When VSn3S7Se (P3m1) is calculated with rVV10, the net magnetic moment μ is 0.08 μB per atom.

When the (010) surface of SrCaMn2O6 (Pmc21) (ending in 2 O over O, from the bulk band edges) is calculated with r2SCAN+U, the surface electron affinity is 5.33 eV.

When Ca2YAgHg2O6 (P21/m) is calculated with r2SCAN, the volume per atom is 17.0 Å3/atom.

We ran r2SCAN on ZnCuPt2La (#119) and found that its shear modulus is 23.2 GPa, its Young's modulus is 65.5 GPa, its Poisson ratio is 0.41, its D_calc is 11.5 g/cm^3, its incompressibility K is 119 GPa and its universal anisotropic index is 0.27.

When lead manganese tungstate (#225) is calculated with r2SCAN+U, the D_calc is 9.36 g/cm^3.

When Zn3CuLuCaAs4 (#156) (temperature: 900, bands: hse06, carriers: electrons, doping: 19) is calculated with strained cells' stresses (r2SCAN), the AMSET input longitudinal modulus is 124 GPa.

We ran r2SCAN on Au4Ag3Mg2 (#12) and found that its formation energy is -0.31 eV per atom.

When RhFeSi2 (#123) (keeping the FeCoSi2 lattice) is calculated with PBEsol, the lowest zone-center optical phonon frequency (negative if imaginary) is 183.3 cm-1.

When MnHfAs2O8 (#119) (T = 300 K) is calculated with r2SCAN+U, the lattice thermal conductivity along the a axis is 6.7 W/mK, the κ_L,b is 6.7 W/mK and the κ_L along c is 8.0 W/mK.

When Co2VYSb2 (#31) is calculated with r2SCAN, the c-axis hole effective mass is 1.7 m_e, the effective mass of holes in the a direction is 2.6 m_e and the m*_h,b is 5.0 m_e.

When Au2SrS4 (#88) (T = 600 K) is calculated with r2SCAN, the grain-interior phonon thermal conductivity parallel to a at 100 nm grain size is 2.2 W/mK, the lattice thermal conductivity along the b axis within a single 100 nm grain is 2.2 W/mK and the c-axis κ_ph within one 100 nm crystallite is 2.8 W/mK.

When the hydrogen interstitial (H_i) in ordered ZnSe0.5S0.5 (#115) is calculated with HSE06, the transition level ε(+/-) measured from the VBM is 1.90 eV and the transition level ε(+/-) measured down from the CBM is 0.86 eV.

We ran r2SCAN + SOC on potassium tetrachlorogallate (#62) and found that its SOC-corrected r2SCAN band gap is 5.15 eV.

When LT-PtTiGe (-0.8% biaxial strain parallel to (001)) is calculated with PBEsol, the volume per atom is 17.1 Å3/atom.

When MgCdHg2S4 (P3m1) is calculated with PBEsol, the lowest zone-center optical phonon frequency (negative if imaginary) is 22.69 cm-1, the direction-averaged lattice contribution to the thermal conductivity at 300 K is 2.568 W/mK, the phonon thermal conductivity perpendicular to the c-axis at 300 K is 3.272 W/mK, the c-axis κ_lat at 300 K is 1.161 W/mK and the average lattice thermal conductivity of the isotopically pure crystal at 300 K is 2.615 W/mK.

When RhNi6Co2 (#12) is calculated with r2SCAN, the local magnetic moment on Co is 2.05 Bohr magnetons and the local magnetic moment on Rh is 0.88 Bohr magnetons.